DFT results

Task: estimate the r2SCAN+rVV10 result for Y2Se (P-3m1).
Answer: L* 67, colour parameter a* -3, b* (CIELAB color) 0.00 and C* value in CIELAB color space 3

Task: estimate the r2SCAN result for the neutral magnesium vacancy (V_{Mg}) in MgNi6Ga5 (Cmmm) (Mg-rich) (remark: ends as Ni on Mg's site beside a vacancy of Ni).
Answer: E_f 0.88 eV

Q: What does r2SCAN with spin–orbit coupling give for conduction-band electrons in cubic antiperovskite Ca3AsN (remark: The undoped crystal's own electrons and holes change the coefficient by 10 μV/K or more up to 10¹⁸ per cm³ at 900 K, and the second set's often at heavier doping and lower temperature too. Those values hang on the gap, and on giving electrons and holes the same relaxation time. r2SCAN usually makes a gap too narrow. HSE06 gives these bands a gap of 1.44 eV)?
A: The Seebeck coefficient at 600 K and a carrier concentration of 1e+18 cm⁻³ is -530 uV/K, the Seebeck coefficient at 600 K and a carrier concentration of 1e+19 cm⁻³ is -334 uV/K, the Seebeck coefficient at 600 K and a carrier concentration of 1e+20 cm⁻³ is -154 uV/K and the Seebeck coefficient at 600 K and a carrier concentration of 1e+21 cm⁻³ is -48 uV/K.

Task: estimate the HSE06 result for Cs2MgBr2Cl2 (I4/mmm).
Answer: calculated E_g (direct) 5.549 eV and harmonic average of the effective mass of holes over crystal directions 1.931 m_e

Q: What does r2SCAN give for Ru3P2 (P-3m1)?
A: The V/N is 13.8 Å3/atom.

Q: What does optB88-vdW give for CsRhS2 (R3m)?
A: The harmonic average of the effective mass of holes over crystal directions is 1.256 m_e, the polycrystalline shear modulus in the Voigt-Reuss-Hill approximation is 36.20 GPa, the isotropic Young's modulus in the Voigt–Reuss–Hill (VRH) scheme is 92.31 GPa, the elastic constant C11 is 126.1 GPa and the elastic constant C12 is 47.22 GPa.

Q: What does r2SCAN+U give for vanadium dioxide (I4/m)?
A: The ρ is 3.82 g cm⁻³ and the energy relative to competing phases is 60 meV atom⁻¹.
When VO2 (P21/c) is measured, the density is 4.65 g/cm³ (specific gravity).

Task: estimate the r2SCAN with spin–orbit coupling result for TmIr3B2 (P6/mmm) (remark: The undoped crystal's own electrons and holes change the coefficient by 10 μV/K or more up to 10²¹ per cm³ at 300 K, up to 10²¹ at 600 K and up to 10²¹ at 900 K, and the second set's often at heavier doping and lower temperature too. Those values, of which some even have their sign reversed, hang on the overlap, and on giving electrons and holes the same relaxation time. r2SCAN can close a real gap. In the DFT code and without spin-orbit coupling, HSE06 gives these bands no gap).
Answer: S_undoped(300 K) with DOS scattering -11 uV/K, S_undoped(600 K) with DOS scattering -16 uV/K and S_undoped(900 K) with DOS scattering -25 uV/K